Simulation summary

## ZnMg2As2 (P-4m2)
PET-OMat-S (machine-learned potential) results
unit cell volume: 100.6 Å³
number of atoms in the cell: 5

## InPdNb4 (P2/m)
DFT (r2SCAN) results
unit cell volume: 107.2 Å³
number of atoms in the cell: 6

## Sc2PbZrO6 (R3)
DFT (PBEsol) results
unit cell volume (hexagonal axes, 30 atoms): 387.6 Å³

## alpha-Ta2C (P-3m1)
SG4 results
unit cell volume: 40.91 Å³
number of atoms in the cell: 3
volume per atom: 13.64 Å³

## ZrSiC2 (P63mc)
DFT (r2SCAN) results
unit cell volume: 106.6 Å³
number of formula units Z: 2

## RhRuBaP2 (I-4m2)
PET-MAD-S 1.6 (machine-learned potential) results
unit cell volume (Z = 2): 200.3 Å³

## ZnMg2O3 (Ama2)
r2SCAN+D3(BJ)-ATM results
unit cell volume (24 atoms): 343.9 Å³
volume per atom: 14.33 Å³

## ZrHf2MgN4 (P4/mmm)
DFT (r2SCAN) results
unit cell volume: 91.28 Å³
number of atoms in the cell: 8

## B20 nickel monosilicide
DFT (r2SCAN) results
unit cell volume: 89.01 Å³
number of atoms in the cell: 8

## VBa2N3 (Cmce)
r2SCAN+rVV10 results
unit cell volume (Z = 8): 873.1 Å³
volume per atom: 18.19 Å³

## BaSn(BO3)F (Pm)
r2SCAN+rVV10 results
unit cell volume (Z = 1): 113.8 Å³

## dimolybdenum boride (P-31m)
DFT (r2SCAN) results
unit cell volume: 117.9 Å³
number of atoms in the cell: 9
volume per atom: 13.10 Å³

## Zn2Si2P3Sb (C2)
hybrid DFT (HSE06) results
unit cell volume (16 atoms): 335.2 Å³

## SnBaS2 (P2_1/c)
hybrid DFT (HSE06) results
unit cell volume: 474.7 Å³
number of formula units Z: 4

## Y2InAl (Fm-3m)
DFT (r2SCAN) results
unit cell volume: 400.0 Å³
number of formula units Z: 4
volume per atom: 25.00 Å³

## Ni2GeSi (Pmc2_1)
DFT (PBE) results
unit cell volume: 104.0 Å³
number of formula units Z: 2

## Zr3C (Immm)
r2SCAN+rVV10 results
unit cell volume (8 atoms): 153.3 Å³

## IrCoRuSi6 (P3m1)
PET-OMat-S (machine-learned potential) results
unit cell volume (Z = 1): 131.4 Å³

## Bi2Se2Te (Immm)
DFT (r2SCAN) results
unit cell volume: 346.4 Å³
number of atoms in the cell: 10

## Hf2La2SiO9 (C2/m)
DFT (PBEsol) results
unit cell volume (Z = 4): 751.2 Å³

## K2ScReO6 (P4mm)
DFT (r2SCAN) results
unit cell volume (10 atoms): 131.4 Å³

## EuRbSe2 (R-3m)
DFT (PBEsol) results
unit cell volume (hexagonal axes, 12 atoms): 374.6 Å³

## GaTa2C (R3m)
GAM results
unit cell volume (hexagonal axes, 12 atoms): 168.3 Å³

## Mg2UNa6P (Pmmn)
DFT (r2SCAN) results
unit cell volume (Z = 2): 660.0 Å³
volume per atom: 33.00 Å³

## BeCuOs4Zr3 (C2/m)
DFT (r2SCAN) results
unit cell volume: 572.0 Å³
number of atoms in the cell: 36
volume per atom: 15.89 Å³

## W2LaLiS8 (I-4)
PET-MAD-S 1.6 (machine-learned potential) results
unit cell volume: 571.6 Å³
number of formula units Z: 2
volume per atom: 23.82 Å³

## MoScAgO5 (Pna2_1)
DFT (r2SCAN) results
unit cell volume: 1030 Å³
number of atoms in the cell: 64

## In2GaTe2Se (Immm)
PET-MAD-S 1.6 (machine-learned potential) results
unit cell volume: 324.9 Å³
number of atoms in the cell: 12

## Al3GaPBi2Sb (Cm)
DFT (PBEsol) results
unit cell volume: 445.4 Å³
number of formula units Z: 2
volume per atom: 27.84 Å³

## ZnPdLaCa (Amm2)
DFT (r2SCAN) results
unit cell volume: 205.9 Å³
number of atoms in the cell: 8
volume per atom: 25.74 Å³

## NbTl2CsSe4 (I-42m)
r2SCAN+rVV10 results
unit cell volume (Z = 2): 531.7 Å³

## Mn5Au (P-62m)
hybrid DFT (HSE06) results
remark: doubtful
unit cell volume: 104.6 Å³
number of formula units Z: 1
volume per atom: 17.44 Å³